Computed values

At the DFT (PBEsol) level, CuGa$_2$PS$_2$ in I$\bar{4}$m2 shows a m$_h$* (harmonic average over directions) of 0.276 m_0, a shear modulus (VRH average) of 41.24 GPa, a VRH-averaged elastic modulus E of 106.7 GPa, an elastic constant C$_{11}$ of 153.4 GPa and an elastic constant C$_{12}$ of 37.69 GPa.

At the DFT (PBEsol) level, PbMg$_5$Se$_6$ in C2/m shows a m$_h$* (harmonic average over directions) of 0.620 m_0, a shear modulus (VRH average) of 37.05 GPa, a VRH-averaged elastic modulus E of 92.75 GPa, a ν$_H$ of 0.252 and a longitudinal wave speed c$_L$ in a polycrystal of 4.673 km s⁻¹.

At the r²SCAN+D3(BJ)-ATM level, Ba2In2O5 in C2/m (remark: doubtful) shows a m$_h$* (harmonic average over directions) of 1.535 m_0.

According to DFT (PBEsol), PtSn$_3$S$_7$Se in R3m has a m$_h$* (harmonic average over directions) of 0.880 m_0, a shear modulus (VRH average) of 27.55 GPa, a VRH-averaged elastic modulus E of 67.80 GPa, an elastic constant C$_{11}$ of 74.50 GPa and an elastic constant C$_{12}$ of 21.13 GPa.